{"compound": "K2MnF4", "space_group": "I4/mmm", "method": "LDA", "cell volume V [Å³]": 212.8, "number of atoms in the cell": 14}
{"compound": "tetragonal magnesium titanate", "space_group": "#99", "method": "MACE-MPA-0 (machine-learned potential)", "cell volume V [Å³]": 65.61, "number of atoms in the cell": 5}
{"compound": "monoclinic ordered Ta0.5Nb0.5O2", "space_group": "#4", "method": "HSEsol", "cell volume V [Å³]": 136.9, "number of atoms in the cell": 12, "volume per atom [Å³]": 11.41}
{"compound": "ZnGa4P4S", "space_group": "R3m", "method": "vdW-DF2", "cell volume V (hexagonal axes, 30 atoms) [Å³]": 666.7}